DFT results

| Crystal | Theory | Remark | Vibrational contribution to the entropy at 300 K [k_B per atom] | Zero-point vibrational energy (ZPVE) [meV atom⁻¹] |
|---|---|---|---|---|
| amorphous Zr11Si10.3Ti6.3Hf5.7O66.7 | r2SCAN+rVV10 | a learned potential made the glass | 2.06 | 80.8 |
| amorphous GaSe (atomic ratio Ga:Se = 13:87) | r2SCAN+rVV10 | a learned potential made the glass | 5.16 | 25.3 |
| amorphous Si44Ge22S34 | r2SCAN+rVV10 | a learned potential made the glass | 3.09 | 49.9 |
| amorphous GeSiSbTe (atomic ratio Ge:Si:Sb:Te = 22:20:28:30) | r2SCAN+rVV10 | a learned potential made the glass | 4.87 | 28.4 |
| amorphous Si–Zr–Al–Mg–O–N (25.2 at.% Si, 6.4 at.% Zr, 3.4 at.% Al, 2.6 at.% Mg, 44.9 at.% O and 17.4 at.% N) | r2SCAN+rVV10 | a learned potential made the glass | 1.66 | 97.2 |
| amorphous AsSeS (atomic ratio As:Se:S = 8:87:5) | r2SCAN+rVV10 | a learned potential made the glass | 5.32 | 25.2 |
| amorphous Sn17.7In14.3W2.8O65.2 | r2SCAN+rVV10 | a learned potential made the glass | 2.50 | 66.6 |
| amorphous In–O–Sn–Zn (35.14 at.% In, 60.58 at.% O, 3.6 at.% Sn and 0.68 at.% Zn) | r2SCAN+rVV10 | a learned potential made the glass | 2.68 | 60.5 |
| amorphous Zr31.6Al2O66.3 | r2SCAN+rVV10 | a learned potential made the glass | 2.21 | 69.4 |
| a-Ti0.49Ge0.34Al0.17O1.92 | r2SCAN+rVV10 | a learned potential made the glass | 2.03 | 79.3 |
| amorphous Si23.3La12O64.7 | r2SCAN+rVV10 | a learned potential made the glass | 2.14 | 87.7 |
| amorphous Zr13.1La12.8Hf9.6O64.5 | r2SCAN+rVV10 | a learned potential made the glass | 2.65 | 61.1 |